DFT results

Compound & Symmetry & System & Theory & Result \\
\hline
LaMg$_{2}$N$_{4}$Nb & #31 & conduction electrons & r2SCAN with spin–orbit coupling & peak τ-scaled power factor σS²/τ at 300 K 5.7 ×10¹⁰ W/(m K² s); peak τ-scaled power factor σS²/τ at 600 K 16 ×10¹⁰ W/(m K² s); peak τ-scaled power factor σS²/τ at 900 K 27 ×10¹⁰ W/(m K² s) \\
CrCs$_{2}$Cu$_{2}$S$_{4}$ & #132 & - & r²SCAN & NN Cr–S separation 2.21 Å; NN Cu–S separation 2.34 Å; NN Cs–S separation 3.58 Å \\